Simulation summary

With PET-MAD-S 1.6 (machine-learned potential), we obtain for tetragonal ScTi$_{2}$Ru$_{3}$ in P4/mmm, no. 123 a volume of the conventional unit cell of 90.84 Å³, a number of formula units Z of 1 and a volume per atom of 15.14 Å³.